DFT results

compound & space group & case & method & remark & result & expt. \\
\hline
zinc-blende GaAs & F-43m & Pt on Ga's site & r²SCAN with HSE06 band edges & further charges may be stable & transition level above valence band (0/-1) 0.73 eV; transition level below conduction band (0/-1) 0.62 eV; transition level above valence band (-1/-2) 1.18 eV; transition level below conduction band (-1/-2) 0.17 eV & - \\
Zr4NiP & P4/mcc, tetragonal & - & DFT (r2SCAN) & - & phonon energy below which half of the resistivity at 77 K lies 16 meV & - \\
PtS2 & R-3m, rhombohedral & bromine substituting for sulfur & r²SCAN+rVV10 with HSE06 band edges & - & zero phonon line (hole capture at charge 0) 1.16 eV; relaxation energy (hole capture at charge 0) 0.39 eV; mean phonon energy (hole capture at charge 0) 26 meV; lower bound on the Huang Rhys factor (hole capture at charge 0) 14.8; classical barrier to nonradiative capture (hole capture at charge 0) 0.38 eV; emission peak if radiative (hole capture at charge 0) 0.77 eV & - \\
PdCu5Zn4 & C2/m, monoclinic & - & DFT (r2SCAN) & - & resistivity times mean free path along worst axis 9.15 ×10⁻¹⁶ Ω m² & - \\
C5H4N2O5Pb & P2_1/c, monoclinic & - & r²SCAN+rVV10 & - & shear modulus 13.2 GPa; Young's modulus 35.9 GPa; Poisson ratio 0.36; density 3.71 g/cm³; hydrostatic bulk modulus 34.8 GPa; universal anisotropy index 5.1 & - \\
Pb7CdTi8O24 & P4mm, tetragonal & - & B3LYP & - & volume 14 Å³ per atom & - \\
Li2VO(SO4)2 & I4cm, tetragonal & - & r²SCAN+U & - & mean phonon frequency (Li) 388 cm-1; mean phonon frequency (V) 335 cm-1; mean phonon frequency (S) 691 cm-1; mean phonon frequency (O) 509 cm-1 & - \\
Ti5Ir4Pt & P4/mmm & - & DFT (r2SCAN) & - & mean Bader charge (Ti) 1.51 e; mean Bader charge (Ir) -1.54 e; mean Bader charge (Pt) -1.37 e & - \\
SrAu5Si2Bi & P4/mmm, tetragonal & - & DFT (r2SCAN) & - & nearest neighbours (Au–Si) 2.36 Å; nearest neighbours (Au–Bi) 3.00 Å; nearest neighbours (Sr–Au) 3.27 Å & - \\
Nb3B4 & Immm & -1% biaxial strain in the (100) plane & hybrid DFT (HSE06) & - & theoretical band gap 0.0 eV & unstrained Nb3B4 (Immm): band gap 0 eV (metallic, no gap) \\
YAl0.25In0.75O3/PbTiO3 interface (substrate: PbTiO3(001)) & - & - & a dielectric-dependent hybrid with spin–orbit coupling & this method failed a lab check: barrier for electrons & electron barrier from the first layer into the second -1.998 eV & - \\
Au3Li & P4/mmm, tetragonal & - & hybrid DFT (HSE06) & doubtful & mean Fermi velocity 11.73 10⁵ m/s & - \\
AgSnSbS4 & Imma, orthorhombic & mobile holes (h⁺) & HSE06 with spin–orbit coupling & - & Seebeck coefficient at 300 K (doping 1e+18 per cm³) 646 μV/K; Seebeck coefficient at 300 K (doping 1e+19 per cm³) 448 μV/K; Seebeck coefficient at 300 K (doping 1e+20 per cm³) 254 μV/K; Seebeck coefficient at 300 K (doping 1e+21 per cm³) 92 μV/K & - \\
Ag2NbO2(PO4) & C2/m, monoclinic & - & DFT (r2SCAN) & - & energy above hull 26 meV/atom; cohesive energy 5.20 eV/atom; density 5.43 g/cm³ & - \\
Na2Cu2NpS4 & C2/m, monoclinic & - & DFT (r2SCAN) & - & magnetic moment 0.3 μB per atom & - \\
Ta3Sb2 & R-3m, rhombohedral & - & hybrid DFT (HSE06) & - & lowest optical phonon at the zone centre (negative if imaginary) 38.36 cm⁻¹ & - \\
Ge3Si3C2 & Pmm2 & -3.6% uniaxial strain along [001] & GFN1-xTB (tight binding) & - & volume 17 Å³ per atom & - \\
ZrPdCuIn & P-43m, cubic & - & DFT (PBEsol) & - & formation energy -0.5 eV per atom & - \\
P63mc InN(11-20) on F-43m BP(111)A, fit 2 & - & - & r²SCAN+rVV10 with HSE06 band edges & - & valence offset (film less substrate) -0.588 eV; conduction offset (film less substrate) -1.85 eV & - \\
TiS3(001)/AgTcO4(001) junction & - & - & r²SCAN+rVV10 & - & work of separation 0.27 J/m²; shortest distance across 2.95 Å; interface dipole -0.34 eV & - \\
NbCoSi & P4/nmm, tetragonal & - & DFT (PBEsol) & - & bulk modulus 229 GPa & - \\
Na2Sr3Br8 & C2/m, monoclinic & - & r²SCAN+rVV10 & - & formation energy -2.2 eV per atom & - \\
ZrTiN & Pmmn, orthorhombic & - & DFT (r2SCAN) & - & shear modulus 93.2 GPa; Young's modulus 235 GPa; Poisson ratio 0.26; density 5.86 g/cm³; hydrostatic bulk modulus 155 GPa; universal anisotropy index 0.37 & - \\
monoclinic HfO2 & P21/c & Ba on Hf's site next to Ti on Hf's site & hybrid DFT (HSE06) & - & binding energy (positive if they attract) (Ba_Hf(-2) + Ti_Hf(0) → Ba_Hf–Ti_Hf(-2)) 0.79 eV; binding energy (positive if they attract) (Ba_Hf(-2) + Ti_Hf(-1) → Ba_Hf–Ti_Hf(-3)) 0.04 eV & - \\